Computed values

| crystal | space group | case | theory | remark | result |
|---|---|---|---|---|---|
| monoclinic SrYScTe4 | P2/m, No. 10 | electrons in the conduction band | r2SCAN+SOC | The undoped crystal's own electrons and holes change the coefficient by 10 μV/K or more up to 10¹⁸ per cm³ at 600 K and up to 10¹⁹ at 900 K, and the second set's often at heavier doping and lower temperature too. Those values hang on the gap, and on giving electrons and holes the same relaxation time. r2SCAN usually makes a gap too narrow. HSE06 gives these bands a gap of 0.73 eV | highest power factor over relaxation time (300 K) 6.8 ×10¹⁰ W/(m K² s); highest power factor over relaxation time (600 K) 23 ×10¹⁰ W/(m K² s); highest power factor over relaxation time (900 K) 41 ×10¹⁰ W/(m K² s) |
| CuAu-ordered CuInSe2 | - | p-type carriers | r2SCAN+SOC | The undoped crystal's own electrons and holes change the coefficient by 10 μV/K or more up to 10¹⁹ per cm³ at 300 K, up to 10²⁰ at 600 K and up to 10²⁰ at 900 K, and the second set's often at heavier doping and lower temperature too. Those values, of which some even have their sign reversed, hang on the gap, and on giving electrons and holes the same relaxation time. r2SCAN usually makes a gap too narrow | highest power factor over relaxation time (300 K) 13 ×10¹⁰ W/(m K² s); highest power factor over relaxation time (600 K) 39 ×10¹⁰ W/(m K² s); highest power factor over relaxation time (900 K) 68 ×10¹⁰ W/(m K² s) |
| hexagonal Rh6Sn5B2 | P-62m, No. 189 | electrons in the conduction band | HSE06+SOC | - | highest power factor over relaxation time (300 K) 0.054 ×10¹⁰ W/(m K² s); highest power factor over relaxation time (600 K) 0.030 ×10¹⁰ W/(m K² s); highest power factor over relaxation time (900 K) 0.11 ×10¹⁰ W/(m K² s) |
| rock-salt CdO | - | p-type carriers | r2SCAN+SOC | The undoped crystal's own electrons and holes change the coefficient by 10 μV/K or more up to 10¹⁹ per cm³ at 300 K, up to 10²⁰ at 600 K and up to 10²¹ at 900 K, and the second set's often at heavier doping and lower temperature too. Those values, of which some even have their sign reversed, hang on the gap, and on giving electrons and holes the same relaxation time. r2SCAN usually makes a gap too narrow. HSE06 gives these bands a gap of 0.88 eV | highest power factor over relaxation time (300 K) 100 ×10¹⁰ W/(m K² s); highest power factor over relaxation time (600 K) 190 ×10¹⁰ W/(m K² s); highest power factor over relaxation time (900 K) 230 ×10¹⁰ W/(m K² s) |
| orthorhombic Ag2HgSI2 | Cmc21, No. 36 | p-type carriers | r2SCAN+SOC | - | highest power factor over relaxation time (300 K) 5.9 ×10¹⁰ W/(m K² s); highest power factor over relaxation time (600 K) 16 ×10¹⁰ W/(m K² s); highest power factor over relaxation time (900 K) 22 ×10¹⁰ W/(m K² s) |
| tetragonal ordered CdSe0.5S0.5 | I-42d, No. 122 | p-type carriers | HSE06+SOC | - | highest power factor over relaxation time (with a coefficient of at least 100 microvolt per K, 300 K) 7.9 ×10¹⁰ W/(m K² s) |
| hexagonal CaZnGe | P-6m2, No. 187 | electrons in the conduction band | r2SCAN+SOC | The undoped crystal's own electrons and holes change the coefficient by 10 μV/K or more up to 10²¹ per cm³ at 300 K, up to 10²¹ at 600 K and up to 10²¹ at 900 K, and the second set's often at heavier doping and lower temperature too. Those values, of which some even have their sign reversed, hang on the overlap, and on giving electrons and holes the same relaxation time. r2SCAN can close a real gap. HSE06 gives these bands no gap | highest power factor over relaxation time (600 K) 0.61 ×10¹⁰ W/(m K² s); highest power factor over relaxation time (900 K) 0.014 ×10¹⁰ W/(m K² s) |
| orthorhombic Sr2VN3 | Cmce, No. 64 | p-type carriers | HSE06+SOC | - | highest power factor over relaxation time (300 K) 14 ×10¹⁰ W/(m K² s); highest power factor over relaxation time (600 K) 26 ×10¹⁰ W/(m K² s); highest power factor over relaxation time (900 K) 34 ×10¹⁰ W/(m K² s) |
| Sr3LaP3 | P213 | holes | r2SCAN+SOC | - | highest power factor over relaxation time (300 K) 6.5 ×10¹⁰ W/(m K² s); highest power factor over relaxation time (600 K) 16 ×10¹⁰ W/(m K² s); highest power factor over relaxation time (900 K) 21 ×10¹⁰ W/(m K² s) |
| KNaTe | Pnma | holes | HSE06+SOC | - | highest power factor over relaxation time (300 K) 6.6 ×10¹⁰ W/(m K² s); highest power factor over relaxation time (600 K) 15 ×10¹⁰ W/(m K² s); highest power factor over relaxation time (900 K) 19 ×10¹⁰ W/(m K² s) |
| rhombohedral BiSc(BO3)2 | R-3, No. 148 | electrons in the conduction band | r2SCAN+SOC | - | highest power factor over relaxation time (300 K) 15 ×10¹⁰ W/(m K² s); highest power factor over relaxation time (600 K) 28 ×10¹⁰ W/(m K² s); highest power factor over relaxation time (900 K) 30 ×10¹⁰ W/(m K² s) |
| monoclinic Y2Ag2Te3Se | Cm, No. 8 | p-type carriers | HSE06+SOC | - | highest power factor over relaxation time (with a coefficient of at least 100 microvolt per K, 300 K) 2.3 ×10¹⁰ W/(m K² s); highest power factor over relaxation time (with a coefficient of at least 100 microvolt per K, 600 K) 7.3 ×10¹⁰ W/(m K² s); highest power factor over relaxation time (with a coefficient of at least 100 microvolt per K, 900 K) 28 ×10¹⁰ W/(m K² s) |
| monoclinic In3AsTeSe2 | Cm, No. 8 | electrons in the conduction band | r2SCAN+SOC | The undoped crystal's own electrons and holes change the coefficient by 10 μV/K or more up to 10¹⁸ per cm³ at 900 K, and the second set's often at heavier doping and lower temperature too. Those values hang on the gap, and on giving electrons and holes the same relaxation time. r2SCAN usually makes a gap too narrow. HSE06 gives these bands a gap of 1.10 eV | highest power factor over relaxation time (300 K) 1.3 ×10¹⁰ W/(m K² s); highest power factor over relaxation time (600 K) 6.2 ×10¹⁰ W/(m K² s); highest power factor over relaxation time (900 K) 16 ×10¹⁰ W/(m K² s) |
| Mg2Pt3O8 | C2/m | holes | HSE06+SOC | - | highest power factor over relaxation time (300 K) 11 ×10¹⁰ W/(m K² s); highest power factor over relaxation time (600 K) 21 ×10¹⁰ W/(m K² s); highest power factor over relaxation time (900 K) 26 ×10¹⁰ W/(m K² s) |
| orthorhombic CH4CsN3 | Pnma, No. 62 | electrons in the conduction band | HSE06+SOC | - | highest power factor over relaxation time (300 K) 32 ×10¹⁰ W/(m K² s); highest power factor over relaxation time (600 K) 49 ×10¹⁰ W/(m K² s); highest power factor over relaxation time (900 K) 57 ×10¹⁰ W/(m K² s) |
| Sr2Sb2O7 weberite | - | electrons in the conduction band | HSE06+SOC | - | highest power factor over relaxation time (300 K) 2.4 ×10¹⁰ W/(m K² s); highest power factor over relaxation time (600 K) 6.6 ×10¹⁰ W/(m K² s); highest power factor over relaxation time (900 K) 12 ×10¹⁰ W/(m K² s) |
| orthorhombic ordered Ga0.25Al0.75N | Pmn21, No. 31 | electrons in the conduction band | HSE06+SOC | - | highest power factor over relaxation time (300 K) 2.2 ×10¹⁰ W/(m K² s); highest power factor over relaxation time (600 K) 6.2 ×10¹⁰ W/(m K² s); highest power factor over relaxation time (900 K) 11 ×10¹⁰ W/(m K² s) |
| tetragonal Al2SiTe | I-42d, No. 122 | electrons in the conduction band | HSE06+SOC | - | highest power factor over relaxation time (300 K) 9.4 ×10¹⁰ W/(m K² s); highest power factor over relaxation time (600 K) 26 ×10¹⁰ W/(m K² s); highest power factor over relaxation time (900 K) 49 ×10¹⁰ W/(m K² s) |
| tetragonal Ba3Sc2O5Se | P4/mmm, No. 123 | p-type carriers | HSE06+SOC | - | highest power factor over relaxation time (with a coefficient of at least 100 microvolt per K, 300 K) 4.6 ×10¹⁰ W/(m K² s) |
| monoclinic BaNbF7 | P21/m, No. 11 | electrons in the conduction band | r2SCAN+SOC | The electrons are so heavy that they may hop rather than move in bands, which the calculation assumes | highest power factor over relaxation time (300 K) 4.2 ×10¹⁰ W/(m K² s); highest power factor over relaxation time (600 K) 2.8 ×10¹⁰ W/(m K² s); highest power factor over relaxation time (900 K) 2.0 ×10¹⁰ W/(m K² s) |
| monoclinic Ag2HgGeTe3Se | Cm, No. 8 | electrons in the conduction band | HSE06+SOC | - | highest power factor over relaxation time (with a coefficient of at least 100 microvolt per K, 300 K) 2.1 ×10¹⁰ W/(m K² s); highest power factor over relaxation time (with a coefficient of at least 100 microvolt per K, 600 K) 14 ×10¹⁰ W/(m K² s) |
| orthorhombic BaYCuSe3 | Cmcm, No. 63 | p-type carriers | r2SCAN+SOC | The undoped crystal's own electrons and holes change the coefficient by 10 μV/K or more up to 10¹⁸ per cm³ at 900 K, and the second set's often at heavier doping and lower temperature too. Those values hang on the gap, and on giving electrons and holes the same relaxation time. r2SCAN usually makes a gap too narrow. HSE06 gives these bands a gap of 1.68 eV | highest power factor over relaxation time (with a coefficient of at least 100 microvolt per K, 300 K) 4.8 ×10¹⁰ W/(m K² s) |
| half-Heusler HfIrBi | F-43m | holes | HSE06+SOC | - | highest power factor over relaxation time (300 K) 5.1 ×10¹⁰ W/(m K² s); highest power factor over relaxation time (600 K) 20 ×10¹⁰ W/(m K² s); highest power factor over relaxation time (900 K) 43 ×10¹⁰ W/(m K² s) |
| pyrochlore Tl2Pt2O7 | - | p-type carriers | r2SCAN+SOC | The undoped crystal's own electrons and holes change the coefficient by 10 μV/K or more up to 10¹⁹ per cm³ at 900 K, and the second set's often at heavier doping and lower temperature too. Those values hang on the gap, and on giving electrons and holes the same relaxation time. r2SCAN usually makes a gap too narrow. HSE06 gives these bands a gap of 1.70 eV | highest power factor over relaxation time (300 K) 4.5 ×10¹⁰ W/(m K² s); highest power factor over relaxation time (600 K) 12 ×10¹⁰ W/(m K² s); highest power factor over relaxation time (900 K) 21 ×10¹⁰ W/(m K² s) |
| monoclinic Hf2ZrSe6 | C2/m, No. 12 | electrons in the conduction band | HSE06+SOC | - | highest power factor over relaxation time (300 K) 16 ×10¹⁰ W/(m K² s); highest power factor over relaxation time (600 K) 40 ×10¹⁰ W/(m K² s); highest power factor over relaxation time (900 K) 65 ×10¹⁰ W/(m K² s) |
| Sr2CaAl2As4 | C2/m | holes | HSE06+SOC | - | highest power factor over relaxation time (300 K) 9.1 ×10¹⁰ W/(m K² s); highest power factor over relaxation time (600 K) 25 ×10¹⁰ W/(m K² s); highest power factor over relaxation time (900 K) 39 ×10¹⁰ W/(m K² s) |
| InBr3 | C2/m | electrons | HSE06+SOC | - | highest power factor over relaxation time (300 K) 8.6 ×10¹⁰ W/(m K² s); highest power factor over relaxation time (600 K) 22 ×10¹⁰ W/(m K² s); highest power factor over relaxation time (900 K) 31 ×10¹⁰ W/(m K² s) |
| orthorhombic Ag2HgSnTe2Se2 | Fmm2, No. 42 | p-type carriers | r2SCAN+SOC | The undoped crystal's own electrons and holes change the coefficient by 10 μV/K or more up to 10¹⁹ per cm³ at 300 K, up to 10²⁰ at 600 K and up to 10²⁰ at 900 K, and the second set's often at heavier doping and lower temperature too. Those values, of which some even have their sign reversed, hang on the overlap, and on giving electrons and holes the same relaxation time. r2SCAN can close a real gap. HSE06 gives these bands a gap of 0.12 eV | highest power factor over relaxation time (with a coefficient of at least 100 microvolt per K, 300 K) 6.2 ×10¹⁰ W/(m K² s) |
| monoclinic Ba2SnS4 | P21/c, No. 14 | p-type carriers | HSE06+SOC | - | highest power factor over relaxation time (300 K) 7.7 ×10¹⁰ W/(m K² s); highest power factor over relaxation time (600 K) 7.5 ×10¹⁰ W/(m K² s); highest power factor over relaxation time (900 K) 6.8 ×10¹⁰ W/(m K² s) |
| orthorhombic Ga2Te2S | Imm2, No. 44 | electrons in the conduction band | r2SCAN+SOC | - | highest power factor over relaxation time (with a coefficient of at least 100 microvolt per K, 300 K) 7.4 ×10¹⁰ W/(m K² s); highest power factor over relaxation time (with a coefficient of at least 100 microvolt per K, 600 K) 59 ×10¹⁰ W/(m K² s) |
| tetragonal BaMg4Si3 | P4/mmm, No. 123 | electrons in the conduction band | r2SCAN+SOC | The undoped crystal's own electrons and holes change the coefficient by 10 μV/K or more up to 10²⁰ per cm³ at 300 K, up to 10²⁰ at 600 K and up to 10²⁰ at 900 K, and the second set's often at heavier doping and lower temperature too. Those values, of which some even have their sign reversed, hang on the overlap, and on giving electrons and holes the same relaxation time. r2SCAN can close a real gap. HSE06 gives these bands no gap | highest power factor over relaxation time (600 K) 10 ×10¹⁰ W/(m K² s); highest power factor over relaxation time (900 K) 19 ×10¹⁰ W/(m K² s) |
| beta-quartz-type BeF2 | - | electrons in the conduction band | r2SCAN+SOC | - | highest power factor over relaxation time (300 K) 3.5 ×10¹⁰ W/(m K² s); highest power factor over relaxation time (600 K) 9.6 ×10¹⁰ W/(m K² s); highest power factor over relaxation time (900 K) 18 ×10¹⁰ W/(m K² s) |